Crystal & Theory & Remark & Result \\
\hline
amorphous B80N20 at 2.949 g/cm³ & r2SCAN+rVV10 & a learned potential made the glass; the glass is under strong stress; this method failed its lab check; its conductivities tend to be low & Allen–Feldman thermal conductivity κ$_{AF}$ at T = 100 K 0.488 W m⁻¹ K⁻¹; Allen–Feldman thermal conductivity κ$_{AF}$ at T = 150 K 0.938 W m⁻¹ K⁻¹; Allen–Feldman thermal conductivity κ$_{AF}$ at T = 200 K 1.38 W m⁻¹ K⁻¹; Allen–Feldman thermal conductivity κ$_{AF}$ at T = 250 K 1.75 W m⁻¹ K⁻¹; Allen–Feldman thermal conductivity κ$_{AF}$ at T = 400 K 2.48 W m⁻¹ K⁻¹; Allen–Feldman thermal conductivity κ$_{AF}$ at T = 500 K 2.74 W m⁻¹ K⁻¹ \\
melt-quenched amorphous SiMgLiO$_x$ (Si:Mg:Li = 50:40:10) & r2SCAN+rVV10 & a learned potential made the glass; this method failed its lab check; its conductivities tend to be low & Allen–Feldman thermal conductivity κ$_{AF}$ at T = 600 K 1.24 W m⁻¹ K⁻¹ \\
melt-quenched amorphous Ge–Te–Se (40 at.% Ge, 45 at.% Te and 15 at.% Se) & r2SCAN+rVV10 & a learned potential made the glass; this method failed its lab check; its conductivities tend to be low & Allen–Feldman thermal conductivity κ$_{AF}$ at T = 100 K 0.138 W m⁻¹ K⁻¹; Allen–Feldman thermal conductivity κ$_{AF}$ at T = 150 K 0.144 W m⁻¹ K⁻¹; Allen–Feldman thermal conductivity κ$_{AF}$ at T = 200 K 0.146 W m⁻¹ K⁻¹; Allen–Feldman thermal conductivity κ$_{AF}$ at T = 250 K 0.148 W m⁻¹ K⁻¹; Allen–Feldman thermal conductivity κ$_{AF}$ at T = 400 K 0.149 W m⁻¹ K⁻¹; Allen–Feldman thermal conductivity κ$_{AF}$ at T = 500 K 0.149 W m⁻¹ K⁻¹ \\
melt-quenched amorphous TiTaGeNbO$_x$ (Ti:Ta:Ge:Nb = 49:23:20:8) & r2SCAN+rVV10 & a learned potential made the glass; this method failed its lab check; its conductivities tend to be low & Allen–Feldman thermal conductivity κ$_{AF}$ at T = 600 K 0.994 W m⁻¹ K⁻¹ \\
melt-quenched amorphous ZrLaO$_x$ (Zr:La = 58:42) & r2SCAN+rVV10 & a learned potential made the glass; this method failed its lab check; its conductivities tend to be low & Allen–Feldman thermal conductivity κ$_{AF}$ at T = 100 K 0.432 W m⁻¹ K⁻¹; Allen–Feldman thermal conductivity κ$_{AF}$ at T = 150 K 0.592 W m⁻¹ K⁻¹; Allen–Feldman thermal conductivity κ$_{AF}$ at T = 200 K 0.703 W m⁻¹ K⁻¹; Allen–Feldman thermal conductivity κ$_{AF}$ at T = 250 K 0.777 W m⁻¹ K⁻¹; Allen–Feldman thermal conductivity κ$_{AF}$ at T = 400 K 0.888 W m⁻¹ K⁻¹; Allen–Feldman thermal conductivity κ$_{AF}$ at T = 500 K 0.921 W m⁻¹ K⁻¹ \\
melt-quenched amorphous Ge–Si–As–Te (11 at.% Ge, 11 at.% Si, 30 at.% As and 48 at.% Te) & r2SCAN+rVV10 & a learned potential made the glass; this method failed its lab check; its conductivities tend to be low & Allen–Feldman thermal conductivity κ$_{AF}$ at T = 600 K 0.129 W m⁻¹ K⁻¹ \\
melt-quenched amorphous carbon (3.079 g/cm3) & r2SCAN+rVV10 & a learned potential made the glass; this method failed its lab check; its conductivities tend to be low & Allen–Feldman thermal conductivity κ$_{AF}$ at T = 600 K 3.62 W m⁻¹ K⁻¹ \\
melt-quenched amorphous indium silicon germanium oxide (Si/(In+Si+Ge) = 0.17, Ge/(In+Si+Ge) = 0.06) & r2SCAN+rVV10 & a learned potential made the glass; this method failed its lab check; its conductivities tend to be low & Allen–Feldman thermal conductivity κ$_{AF}$ at T = 600 K 0.770 W m⁻¹ K⁻¹ \\
amorphous Sb25Ag5Se50Te20 & r2SCAN+rVV10 & a learned potential made the glass; this method failed its lab check; its conductivities tend to be low & Allen–Feldman thermal conductivity κ$_{AF}$ at T = 600 K 0.164 W m⁻¹ K⁻¹ \\
melt-quenched amorphous aluminum boron oxide (Al$_{0.51}$B$_{0.49}$O$_{1.5}$) & r2SCAN+rVV10 & a learned potential made the glass; this method failed its lab check; its conductivities tend to be low & Allen–Feldman thermal conductivity κ$_{AF}$ at T = 100 K 0.411 W m⁻¹ K⁻¹; Allen–Feldman thermal conductivity κ$_{AF}$ at T = 150 K 0.599 W m⁻¹ K⁻¹; Allen–Feldman thermal conductivity κ$_{AF}$ at T = 200 K 0.739 W m⁻¹ K⁻¹; Allen–Feldman thermal conductivity κ$_{AF}$ at T = 250 K 0.844 W m⁻¹ K⁻¹; Allen–Feldman thermal conductivity κ$_{AF}$ at T = 400 K 1.03 W m⁻¹ K⁻¹; Allen–Feldman thermal conductivity κ$_{AF}$ at T = 500 K 1.10 W m⁻¹ K⁻¹ \\
melt-quenched amorphous Ge–Sb–Se–S (35 at.% Ge, 31 at.% Sb, 25 at.% Se and 9 at.% S) & r2SCAN+rVV10 & a learned potential made the glass; this method failed its lab check; its conductivities tend to be low & Allen–Feldman thermal conductivity κ$_{AF}$ at T = 100 K 0.158 W m⁻¹ K⁻¹; Allen–Feldman thermal conductivity κ$_{AF}$ at T = 150 K 0.167 W m⁻¹ K⁻¹; Allen–Feldman thermal conductivity κ$_{AF}$ at T = 200 K 0.171 W m⁻¹ K⁻¹; Allen–Feldman thermal conductivity κ$_{AF}$ at T = 250 K 0.173 W m⁻¹ K⁻¹; Allen–Feldman thermal conductivity κ$_{AF}$ at T = 400 K 0.175 W m⁻¹ K⁻¹; Allen–Feldman thermal conductivity κ$_{AF}$ at T = 500 K 0.176 W m⁻¹ K⁻¹ \\
melt-quenched amorphous HfTaO$_x$ (Hf:Ta = 56:44) & r2SCAN+rVV10 & a learned potential made the glass; this method failed its lab check; its conductivities tend to be low & Allen–Feldman thermal conductivity κ$_{AF}$ at T = 600 K 0.858 W m⁻¹ K⁻¹ \\
melt-quenched amorphous Hf-La-Si-O-N (cation ratio Hf:La:Si = 50:39:11, N/(N+O) = 0.47) & r2SCAN+rVV10 & a learned potential made the glass; this method failed its lab check; its conductivities tend to be low & Allen–Feldman thermal conductivity κ$_{AF}$ at T = 100 K 0.372 W m⁻¹ K⁻¹; Allen–Feldman thermal conductivity κ$_{AF}$ at T = 150 K 0.490 W m⁻¹ K⁻¹; Allen–Feldman thermal conductivity κ$_{AF}$ at T = 200 K 0.576 W m⁻¹ K⁻¹; Allen–Feldman thermal conductivity κ$_{AF}$ at T = 250 K 0.638 W m⁻¹ K⁻¹; Allen–Feldman thermal conductivity κ$_{AF}$ at T = 400 K 0.735 W m⁻¹ K⁻¹; Allen–Feldman thermal conductivity κ$_{AF}$ at T = 500 K 0.765 W m⁻¹ K⁻¹ \\
melt-quenched amorphous silicon aluminum oxide (Al/(Si+Al) = 0.11) & r2SCAN+rVV10 & a learned potential made the glass; this method failed its lab check; its conductivities tend to be low & Allen–Feldman thermal conductivity κ$_{AF}$ at T = 100 K 0.462 W m⁻¹ K⁻¹; Allen–Feldman thermal conductivity κ$_{AF}$ at T = 150 K 0.648 W m⁻¹ K⁻¹; Allen–Feldman thermal conductivity κ$_{AF}$ at T = 200 K 0.779 W m⁻¹ K⁻¹; Allen–Feldman thermal conductivity κ$_{AF}$ at T = 250 K 0.874 W m⁻¹ K⁻¹; Allen–Feldman thermal conductivity κ$_{AF}$ at T = 400 K 1.04 W m⁻¹ K⁻¹; Allen–Feldman thermal conductivity κ$_{AF}$ at T = 500 K 1.11 W m⁻¹ K⁻¹ \\
melt-quenched amorphous ZrTaAlLuO$_x$ (Zr:Ta:Al:Lu = 55:21:17:7) & r2SCAN+rVV10 & a learned potential made the glass; this method failed its lab check; its conductivities tend to be low & Allen–Feldman thermal conductivity κ$_{AF}$ at T = 100 K 0.429 W m⁻¹ K⁻¹; Allen–Feldman thermal conductivity κ$_{AF}$ at T = 150 K 0.612 W m⁻¹ K⁻¹; Allen–Feldman thermal conductivity κ$_{AF}$ at T = 200 K 0.747 W m⁻¹ K⁻¹; Allen–Feldman thermal conductivity κ$_{AF}$ at T = 250 K 0.845 W m⁻¹ K⁻¹; Allen–Feldman thermal conductivity κ$_{AF}$ at T = 400 K 1.01 W m⁻¹ K⁻¹; Allen–Feldman thermal conductivity κ$_{AF}$ at T = 500 K 1.06 W m⁻¹ K⁻¹ \\
amorphous Sb33Ge14Se53 & r2SCAN+rVV10 & a learned potential made the glass; this method failed its lab check; its conductivities tend to be low & Allen–Feldman thermal conductivity κ$_{AF}$ at T = 600 K 0.161 W m⁻¹ K⁻¹ \\
amorphous Ti40Al33Hf27 oxide & r2SCAN+rVV10 & a learned potential made the glass; this method failed its lab check; its conductivities tend to be low & Allen–Feldman thermal conductivity κ$_{AF}$ at T = 100 K 0.425 W m⁻¹ K⁻¹; Allen–Feldman thermal conductivity κ$_{AF}$ at T = 150 K 0.640 W m⁻¹ K⁻¹; Allen–Feldman thermal conductivity κ$_{AF}$ at T = 200 K 0.808 W m⁻¹ K⁻¹; Allen–Feldman thermal conductivity κ$_{AF}$ at T = 250 K 0.933 W m⁻¹ K⁻¹; Allen–Feldman thermal conductivity κ$_{AF}$ at T = 400 K 1.14 W m⁻¹ K⁻¹; Allen–Feldman thermal conductivity κ$_{AF}$ at T = 500 K 1.21 W m⁻¹ K⁻¹ \\
melt-quenched amorphous Ag–Sb–S (21 at.% Ag, 7 at.% Sb and 72 at.% S) & r2SCAN+rVV10 & a learned potential made the glass; this method failed its lab check; its conductivities tend to be low & Allen–Feldman thermal conductivity κ$_{AF}$ at T = 100 K 0.173 W m⁻¹ K⁻¹; Allen–Feldman thermal conductivity κ$_{AF}$ at T = 150 K 0.189 W m⁻¹ K⁻¹; Allen–Feldman thermal conductivity κ$_{AF}$ at T = 200 K 0.196 W m⁻¹ K⁻¹; Allen–Feldman thermal conductivity κ$_{AF}$ at T = 250 K 0.200 W m⁻¹ K⁻¹; Allen–Feldman thermal conductivity κ$_{AF}$ at T = 400 K 0.205 W m⁻¹ K⁻¹; Allen–Feldman thermal conductivity κ$_{AF}$ at T = 500 K 0.206 W m⁻¹ K⁻¹ \\
melt-quenched amorphous Ge–Si–Te (19 at.% Ge, 44 at.% Si and 37 at.% Te) & r2SCAN+rVV10 & a learned potential made the glass; this method failed its lab check; its conductivities tend to be low & Allen–Feldman thermal conductivity κ$_{AF}$ at T = 100 K 0.141 W m⁻¹ K⁻¹; Allen–Feldman thermal conductivity κ$_{AF}$ at T = 150 K 0.154 W m⁻¹ K⁻¹; Allen–Feldman thermal conductivity κ$_{AF}$ at T = 200 K 0.161 W m⁻¹ K⁻¹; Allen–Feldman thermal conductivity κ$_{AF}$ at T = 250 K 0.165 W m⁻¹ K⁻¹; Allen–Feldman thermal conductivity κ$_{AF}$ at T = 400 K 0.170 W m⁻¹ K⁻¹; Allen–Feldman thermal conductivity κ$_{AF}$ at T = 500 K 0.171 W m⁻¹ K⁻¹ \\
melt-quenched amorphous Al-Si-Y-O-N (cation ratio Al:Si:Y = 40:30:30, N/(N+O) = 0.12) & r2SCAN+rVV10 & a learned potential made the glass; this method failed its lab check; its conductivities tend to be low & Allen–Feldman thermal conductivity κ$_{AF}$ at T = 100 K 0.432 W m⁻¹ K⁻¹; Allen–Feldman thermal conductivity κ$_{AF}$ at T = 150 K 0.613 W m⁻¹ K⁻¹; Allen–Feldman thermal conductivity κ$_{AF}$ at T = 200 K 0.742 W m⁻¹ K⁻¹; Allen–Feldman thermal conductivity κ$_{AF}$ at T = 250 K 0.835 W m⁻¹ K⁻¹; Allen–Feldman thermal conductivity κ$_{AF}$ at T = 400 K 0.990 W m⁻¹ K⁻¹; Allen–Feldman thermal conductivity κ$_{AF}$ at T = 500 K 1.04 W m⁻¹ K⁻¹ \\
melt-quenched amorphous CH (1.605 g/cm3) & r2SCAN+rVV10 & a learned potential made the glass; this method failed its lab check; its conductivities tend to be low & Allen–Feldman thermal conductivity κ$_{AF}$ at T = 600 K 1.03 W m⁻¹ K⁻¹ \\
melt-quenched amorphous ZrYTaO$_x$ (Zr:Y:Ta = 59:31:10) & r2SCAN+rVV10 & a learned potential made the glass; this method failed its lab check; its conductivities tend to be low & Allen–Feldman thermal conductivity κ$_{AF}$ at T = 100 K 0.478 W m⁻¹ K⁻¹; Allen–Feldman thermal conductivity κ$_{AF}$ at T = 150 K 0.673 W m⁻¹ K⁻¹; Allen–Feldman thermal conductivity κ$_{AF}$ at T = 200 K 0.810 W m⁻¹ K⁻¹; Allen–Feldman thermal conductivity κ$_{AF}$ at T = 250 K 0.904 W m⁻¹ K⁻¹; Allen–Feldman thermal conductivity κ$_{AF}$ at T = 400 K 1.05 W m⁻¹ K⁻¹; Allen–Feldman thermal conductivity κ$_{AF}$ at T = 500 K 1.09 W m⁻¹ K⁻¹ \\
melt-quenched amorphous Sb–Te–Se–S (11 at.% Sb, 69 at.% Te, 11 at.% Se and 9 at.% S) & r2SCAN+rVV10 & a learned potential made the glass; this method failed its lab check; its conductivities tend to be low & Allen–Feldman thermal conductivity κ$_{AF}$ at T = 600 K 0.147 W m⁻¹ K⁻¹ \\
melt-quenched amorphous Si–Te–S (8 at.% Si, 52 at.% Te and 40 at.% S) & r2SCAN+rVV10 & a learned potential made the glass; this method failed its lab check; its conductivities tend to be low & Allen–Feldman thermal conductivity κ$_{AF}$ at T = 600 K 0.139 W m⁻¹ K⁻¹ \\